Simulation summary

[PBEsol] Fe2Co4PdPt5 [#8] (remark: doubtful: the cell and its end members may not have kept one structure): energy of mixing from FeCo2Pd3 and FeCo2Pt3 in the P3m1 structure = -7.778 meV/atom